DFT results

| Compound | Space group | Theory | Volume of the conventional unit cell [Å³] | Number of formula units Z |
|---|---|---|---|---|
| Fe2SiO4 | I-42d | DFT (r2SCAN) | 327.9 | 4 |